| Compound | Space group | Theory | Result |
|---|---|---|---|
| rock-salt caesium fluoride | - | GGA-PBEsol | volume of the unit cell (Z = 4) 210.0 Å³ |
| hexagonal NiMgP | P$\bar{6}$2m | r²SCAN | volume of the unit cell (9 atoms) 120.2 Å³ |
| monoclinic AlIn$_3$Sc$_4$N$_8$ | Cm | WC | volume of the unit cell 368.0 Å³; number of atoms in the cell 32 |
| hexagonal Ni$_2$AsSe | P$\bar{6}$m2 | GGA-PBE | volume of the unit cell 60.16 Å³; number of formula units Z 1 |
| tetragonal PbZrSr$_2$O$_6$ | I4/m | GGA-PBEsol | volume of the unit cell (20 atoms) 282.8 Å³; volume per atom 14.14 Å³ |
| Ru3Al5 | I4mm | r²SCAN | volume of the unit cell 223.4 Å³; number of atoms in the cell 16; volume per atom 13.96 Å³ |
| trigonal MgBaPBr | P3m1 | r²SCAN+rVV10 | volume of the unit cell 123.1 Å³; number of atoms in the cell 4 |
| tetragonal NbTiSr$_2$O$_6$ | P4/mmm | GGA-PBEsol | volume of the unit cell 124.4 Å³; number of formula units Z 1; volume per atom 12.44 Å³ |